DFT results

FeB4 [Immm] by PBEsol -> unit cell volume 71.29 Å³, number of formula units Z 2
B1 AlN by rSCAN -> unit cell volume (8 atoms) 65.87 Å³
ZnRh$_2$O$_4$ spinel by r²SCAN+rVV10 -> unit cell volume 613.2 Å³, number of formula units Z 8, volume per atom 10.95 Å³
KBeTiTe3 [P21/m] by r²SCAN+rVV10 -> unit cell volume (12 atoms) 345.4 Å³
tetragonal SrCaCo$_4$C$_4$ [No. 97] by r2SCAN -> unit cell volume 301.8 Å³, number of formula units Z 2
tetragonal Mg$_2$CoRhNi$_4$C$_2$ [No. 139] by PBEsol -> unit cell volume 220.8 Å³, number of atoms in the cell 20
SnHfSiO6 [P2] by PBEsol -> unit cell volume (9 atoms) 179.0 Å³, volume per atom 19.89 Å³
rhombohedral NbMo$_4$ [No. 166] by HSE06 -> unit cell volume (hexagonal axes, Z = 3) 237.1 Å³
MnP-type WP [No. 62] by SCAN+rVV10 -> unit cell volume 114.1 Å³, number of atoms in the cell 8, volume per atom 14.26 Å³
tetragonal BaAuInGe$_2$ [No. 107] by r²SCAN+SOC -> unit cell volume (Z = 2) 245.4 Å³
cubic CeAl [No. 221] by r2SCAN -> unit cell volume (Z = 1) 51.58 Å³, volume per atom 25.79 Å³
monoclinic C$_{26}$H$_{20}$N$_2$ [No. 5] by r²SCAN+rVV10 -> unit cell volume (96 atoms) 881.3 Å³
Li5Nb8O16 [P-3m1] by r2SCAN -> unit cell volume (Z = 1) 312.3 Å³, volume per atom 10.77 Å³
tetragonal Pb$_2$NbZrO$_6$ [No. 123] by r2SCAN -> unit cell volume 139.0 Å³, number of formula units Z 1
α-TiBr$_3$ by PBE+D3(BJ) -> unit cell volume (hexagonal axes) 636.2 Å³, number of formula units Z 6
tetragonal Rb$_2$TeBr$_4$I$_2$ [No. 87] by SOGGA11 -> unit cell volume 940.2 Å³, number of formula units Z 2, volume per atom 52.23 Å³
LaIrSiC [P4/nmm] by PBEsol -> unit cell volume (Z = 2) 135.5 Å³, volume per atom 16.94 Å³
orthorhombic Zr$_2$TiSiO$_8$ [No. 21] by PBEsol -> unit cell volume 288.2 Å³, number of formula units Z 2
tetragonal Fe$_4$Al$_3$ [No. 139] by PBEsol -> unit cell volume 170.0 Å³, number of atoms in the cell 14
rhombohedral TaVC$_2$ [No. 166] by PBE -> unit cell volume (hexagonal axes) 121.9 Å³, number of formula units Z 3
CuS [P-3m1] by r2SCAN -> unit cell volume (8 atoms) 134.5 Å³
orthorhombic Y$_3$InS$_6$ [No. 58] by r2SCAN -> unit cell volume (40 atoms) 856.0 Å³, volume per atom 21.40 Å³
monoclinic Au$_8$Ga$_2$Sb [No. 12] by PET-OMAD-S (machine-learned potential) -> unit cell volume (22 atoms) 387.6 Å³, volume per atom 17.62 Å³
tetragonal SrCaHfSnO$_6$ [No. 82] by MACE-MPA-0 (machine-learned potential) -> unit cell volume 268.3 Å³, number of atoms in the cell 20, volume per atom 13.41 Å³